With DFT-r2SCAN, we obtain for the 121Sb Mössbauer spectrum of Ba2PrSbO6 (space group Fm-3m) an isomer shift at Sb nuclei (InSb standard) of 8.30 mm/s and a nuclear quadrupole coupling constant of antimony of 0.00 mm/s.
Calculations on 121Sb Mössbauer spectroscopy of Fe3Sb(PO4)6 (space group R3) with DFT-r2SCAN yield an isomer shift at Sb nuclei (InSb standard) of 10.21 mm/s, a nuclear quadrupole coupling constant of antimony of 0.09 mm/s, a Sb-site Vzz of -0.21 ×10²¹ V/m² and an asymmetry parameter of the electric field gradient at Sb of 0.00.
With DFT-r2SCAN, we obtain for 121Sb Mössbauer spectroscopy of silver thioantimonite (space group P21/c) an isomer shift at Sb nuclei (InSb standard) of -4.25 mm/s, a nuclear quadrupole coupling constant of antimony of 10.98 mm/s, a Sb-site Vzz of -25.0 ×10²¹ V/m² and an asymmetry parameter of the electric field gradient at Sb of 0.27.
With DFT-r2SCAN, we obtain for 121Sb Mössbauer spectroscopy of Na2SbB3O8 (space group P21/c) an isomer shift at Sb nuclei (InSb standard) of 8.51 mm/s, a nuclear quadrupole coupling constant of antimony of 4.55 mm/s, a Sb-site Vzz of -10.4 ×10²¹ V/m² and an asymmetry parameter of the electric field gradient at Sb of 0.31.
With DFT-r2SCAN, we obtain for the 121Sb Mössbauer spectrum of PtAuSb (space group C2/m) an isomer shift at Sb nuclei (InSb standard) of -1.13 mm/s, a nuclear quadrupole coupling constant of antimony of 1.23 mm/s, a Sb-site Vzz of -2.80 ×10²¹ V/m² and an asymmetry parameter of the electric field gradient at Sb of 0.84.